According to DFT-HSE06, CoMg5O6 (131) [C2/m, #12] (CoMg5O6-terminated, with CoMg5O6 beneath, from the bulk band edges) has an E_vac − E_VBM of 5.12 eV.